First-principles data

Zr2CAs in P63/mmc by r²SCAN => energy above the ground-state hull 29 meV per atom, cohesive energy E_c 6.60 eV per atom, DOS at E_F 0.52 per eV per atom, Sommerfeld parameter γ from the bare DOS at E_F 4.88 mJ/(mol K²), density 6.78 g/cc
lead-tin yellow type I (Pb2SnO4) in P4_2/mbc, No. 135 by r²SCAN => vibrational entropy S_vib at T = 50 K 29.4 J/(mol K), vibrational entropy S_vib at T = 100 K 70.7 J/(mol K), vibrational entropy S_vib at T = 200 K 138.6 J/(mol K), vibrational entropy S_vib at T = 298 K 191.8 J/(mol K), vibrational entropy S_vib at T = 600 K 301.0 J/(mol K), vibrational entropy S_vib at T = 1000 K 387.1 J/(mol K)
Sr2MgWO6 (strontium magnesium tungstate) in I4/m, No. 87 by r²SCAN => isochoric heat capacity C_V at T = 50 K 39 J/(mol K), isochoric heat capacity C_V at T = 100 K 92 J/(mol K), isochoric heat capacity C_V at T = 200 K 160 J/(mol K), isochoric heat capacity C_V at T = 298 K 195 J/(mol K), isochoric heat capacity C_V at T = 600 K 232 J/(mol K), isochoric heat capacity C_V at T = 1000 K 243 J/(mol K)
Au3In in Pm-3m, No. 221 by r²SCAN => energy above the ground-state hull 25 meV per atom, cohesive energy E_c 3.28 eV per atom, DOS at E_F 0.30 per eV per atom, Sommerfeld parameter γ from the bare DOS at E_F 2.80 mJ/(mol K²), density 15.93 g/cc, E_form (SOC) -0.115 eV per atom
Ir3PtNi2 in P3m1, No. 156 by PBEsol+DMFT => electronic specific heat coefficient 41.106 mJ/(mol K²)
LaMgAuGe2 in I-4m2, No. 119 by r²SCAN => energy above the ground-state hull 20 meV per atom, cohesive energy E_c 4.05 eV per atom, DOS at E_F 0.52 per eV per atom, Sommerfeld parameter γ from the bare DOS at E_F 6.15 mJ/(mol K²), density 7.93 g/cc, E_form (SOC) -0.700 eV per atom
Fe2PdPt8 in C2/m, No. 12 by r²SCAN => energy above the ground-state hull 31 meV per atom, cohesive energy E_c 5.56 eV per atom, DOS at E_F 0.75 per eV per atom, Sommerfeld parameter γ from the bare DOS at E_F 19.4 mJ/(mol K²), density 18.1 g/cc, E_form (SOC) -0.194 eV per atom
Mn2Pd5Sn in Pbam, No. 55 by r²SCAN => energy above the ground-state hull 3 meV per atom, cohesive energy E_c 4.30 eV per atom, DOS at E_F 0.20 per eV per atom, Sommerfeld parameter γ from the bare DOS at E_F 3.84 mJ/(mol K²), density 10.14 g/cc, E_form (SOC) -0.515 eV per atom